| Crystal | Symmetry | Functional | Result |
|---|---|---|---|
| aluminogermanate sodalite Al3Li4Ge3O12I | - | r2SCAN | Al quadrupolar coupling magnitude 0.629 MHz; max. NQR freq. (Al) 0.189 MHz; electric field gradient Vzz at Ge 1.05 ×10²¹ V/m²; EFG asymmetry parameter η at the Ge site 0.00; Ge quadrupolar coupling magnitude 4.97 MHz; max. NQR freq. (Ge) 0.829 MHz |
| (NH4)2Zn5(HPO3)6·4H2O | P-1 | r2SCAN+rVV10 shifted to the HSE06 gap | absorption threshold for vertical transitions at α = 1 μm⁻¹ 7.38 eV; calculated offset of the absorption onset above the band gap 0.16 eV; absorption threshold for vertical transitions at α = 10 μm⁻¹ 7.84 eV; 589 nm absorption coefficient due to k-conserving transitions 0.00 per μm; limiting efficiency of a 0.5-micrometre-thick solar cell based on the direct absorption spectrum 0.0 % |
| Zn4SrBa | No. 191 | PET-OMat-S (machine-learned potential) | lowest zone-center optical phonon frequency (negative if imaginary) 54.09 cm⁻¹ |
| FeTiGe2 | No. 129 | r2SCAN | ρλ product along the least favorable axis 133 ×10⁻¹⁶ Ω m² |
| TaLa3O7 | No. 2 | r2SCAN | rms atomic displacement of lanthanum per Cartesian direction at 298 K 0.070 Å; rms atomic displacement of tantalum per Cartesian direction at 298 K 0.062 Å; rms atomic displacement of oxygen per Cartesian direction at 298 K 0.088 Å |
| K3TcO2(CN)4 | P-1 | r2SCAN | heat of formation -0.59 eV atom⁻¹ |
| BiGa5Zn | No. 123 | r2SCAN | DOS at EF 0.37 per eV per atom |
| ZrLa3 | No. 139 | r2SCAN | La 5d contribution to N(EF) in states per eV per La atom 0.91; La 4f contribution to N(EF) in states per eV per La atom 0.14; Zr 4d contribution to N(EF) in states per eV per Zr atom 1.78 |